Calculated properties

Calculations on tetraindium tritelluride (Pnnm) with r2SCAN meta-GGA yield a unit cell volume of 929.4 Å³ and a number of atoms in the cell of 28.
With r2SCAN+rVV10, we obtain for Sr₄Al₂Sb₂Te₃ (P6₃/mmc) a cell volume of 739.2 Å³ and a number of formula units Z of 2.
With r2SCAN meta-GGA, we obtain for Pd5Se4 (P21/c) a unit-cell volume (Z = 2) of 338.8 Å³.
Calculations on ZnAlAsS (Pmn2₁) with r2SCAN+rVV10 yield a conventional cell volume of 336.2 Å³ and a number of formula units Z of 4.